With r2SCAN, we obtain for beta-O₃S a density of 2.39 g/cm3, an energy above the lowest-energy combination of other phases of -186 meV per atom and a cohesion energy of 3.99 eV per atom. Measurements on O3S (P21/c) find a density of 2.42 g/cm³ (asbestos-like form). Measurements on O3S (phase not stated) find a cohesive energy of 1480.8 kJ/mol, or 3.8369 eV per atom (enthalpy of atomisation at 298 K).